Calculated properties

crystal & symmetry & case & theory & remark & result \\
\hline
Ti2IrCu & Cmcm & - & r2SCAN & - & interband contribution to ε2 at 3 eV 15; interband contribution to ε2 at 5 eV 13 \\
Ba3Br2SnTe4 & Cmc21 & - & HSE06 & - & calculated smallest valence-to-conduction band separation at the same k-point 1.99 eV; calculated band gap in the presence of spin-orbit coupling 1.68 eV \\
Fe9Mo2Ta & R-3m & - & r2SCAN & - & Fermi-level density of states g(EF) in the presence of SOC 0.81 per eV per atom \\
beta-silicon nitride & P63/m & (C_Si–V_N) defect complex & r2SCAN & C_Si–v_N(-3) can rearrange into a lower defect; C_Si–v_N can rearrange into a lower defect & pair binding energy (C_Si′′ + V_N′ ⇌ (C_Si–V_N)′′′, positive = bound) 1.70 eV \\
HfRu2Si & Cmcm & - & r2SCAN & - & N(EF) 0.57 per eV per atom \\
Cl6CsFeIn & C2 & - & r²SCAN+U+rVV10 & - & ΔE_hull 31 meV/atom; density 3.03 g cm⁻³ \\
Nb3Rh & Pm-3n & point defect Ta_Nb, substituted fraction x = 1/24 & r²SCAN+SOC & - & substitutional energy -0.07 eV \\
AsCl6RbSr & P312 & - & r²SCAN + spin-orbit coupling & - & spin-orbit-induced spin splitting in the valence band 0.00 meV; magnitude of the conduction-band spin splitting 170 meV \\